In$_{2}$AlBSb$_{4}$ (space group Amm2) / GGA-PBEsol / volume of the unit cell: 458.1 Å³ / number of atoms in the cell: 16
Ta2PtAl3 (space group P63/mmc) / r2SCAN+rVV10 / unit cell volume: 183.5 Å³ / number of atoms in the cell: 12